Simulation summary

Sc2Ni4Al3 (space group No. 64), Ni 2p XPS peak, reference: NiAl, in space group 221
functional: r2SCAN meta-GGA
core-electron binding energy (CEBE) measured from the Fermi level: 852.66 eV
XPS chemical shift: -0.14 eV
initial-state term of the binding energy shift ΔE_B: -0.06 eV
screening correction to the initial-state core-level shift: -0.09 eV

Rb2SrOs2O7 (space group No. 139)
functional: r2SCAN meta-GGA
4p-projected electron count per Rb site in the occupied bands: 5.9
occupied Rb 4p band centre relative to the VBM: -10.68 eV
5d-projected electron count per Os site in the occupied bands: 5.4
occupied Os 5d band centre relative to the VBM: -4.78 eV
2p-projected electron count per O site in the occupied bands: 5.0
occupied O 2p band centre relative to the VBM: -4.13 eV

Ga4AlAs5 (space group I-4)
functional: r2SCAN meta-GGA
magnetic moment: 0.00 μB per atom

ScMn6Ga2Ge4 (space group No. 187)
functional: r2SCAN meta-GGA
magnetic moment: 0.00 μB per atom

Zn3TeS2 (space group No. 9), Te-on-Zn antisite defect (TeZn), site 4a at 0.04 0.4 0.03
functional: r2SCAN with HSE06 band edges
unpaired-electron count n_unp at a net charge of +2: 0.00
unpaired-electron count n_unp at a net charge of +1: 1
unpaired-electron count n_unp at a net charge of 0: 0.00
unpaired-electron count n_unp at a net charge of -1: 1
unpaired-electron count n_unp at a net charge of -2: 0.00

V3GaO8 (space group No. 8), -3.6% uniaxial strain along [010], other dimensions held
functional: DFT (PBEsol)
lowest optical phonon frequency at Γ (imaginary shown as negative): 136.3 cm⁻¹

Rb3La3HfS8 (space group No. 166)
functional: r2SCAN+rVV10
electron mass m* in the basal (ab) plane: 0.55 m_e
electron effective mass along c: 1.8 m_e

SrCPH6I3 (space group No. 6)
functional: r2SCAN meta-GGA
2p-projected electron count per C site in the occupied bands: 3.6
3p-projected electron count per P site in the occupied bands: 2.9
1s-projected electron count per H site in the occupied bands: 0.7
occupied H 1s band centre relative to the VBM: -6.15 eV
5p-projected electron count per I site in the occupied bands: 5.8
occupied I 5p band centre relative to the VBM: -0.93 eV

cubic BaO(100) grown on monoclinic Ca3WO6(10-1)
functional: r2SCAN+rVV10 with HSE06 band edges
barrier height for holes going from the film to the substrate: 1.27 eV
barrier height for electrons going from the substrate to the film: -0.127 eV

SrMgPdSn2(101) surface (space group No. 129), Sr termination above MgSn
functional: r2SCAN meta-GGA
mean of the two principal surface stresses (tension positive): 0.6 N/m

TaRhGe (space group No. 187)
functional: r2SCAN meta-GGA
interband ε_2 at 3 eV: 20
interband ε_2 at 5 eV: 14

YCuZrS4 (space group Imma)
functional: r2SCAN meta-GGA
Y-site V_zz: 1.98 ×10²¹ V/m²
EFG asymmetry parameter η at the Y site: 0.43
Cu-site V_zz: 0.72 ×10²¹ V/m²
EFG asymmetry parameter η at the Cu site: 0.76
size of the Cu NMR quadrupolar coupling C_Q: 3.84 MHz
highest nuclear quadrupole resonance frequency of copper: 2.10 MHz

C6H16Br6N4O4Re (space group P-1)
functional: r2SCAN+rVV10
2p-projected electron count per N site in the occupied bands: 3.1
occupied N 2p band centre relative to the VBM: -6.64 eV
1s-projected electron count per H site in the occupied bands: 0.4
occupied H 1s band centre relative to the VBM: -7.83 eV
5d-projected electron count per Re site in the occupied bands: 5.1
occupied Re 5d band centre relative to the VBM: -2.69 eV

HfFePd6 (space group P4/mmm)
functional: r2SCAN meta-GGA
Fe spin moment magnitude (with SOC): 3.66 μB
total m_s (with SOC): 4.54 μB per formula unit

Ba0.5Pb0.5Zr0.5Ge0.5O3/K0.5Na0.5Ta0.25Nb0.75O3 on CaZrO3(001)
functional: a dielectric-dependent hybrid+SOC
barrier height for holes going from the first layer to the second layer: 0.414 eV
computed band gap E_g of the first layer: 4.409 eV
computed band gap E_g of the second layer: 3.048 eV

monoclinic MgGeO3(11-1) grown on tetragonal TeO2(110)
functional: r2SCAN+rVV10
W_sep: 1.27 J/m²
shortest film–substrate distance: 1.83 angstrom
interface dipole: 1.53 eV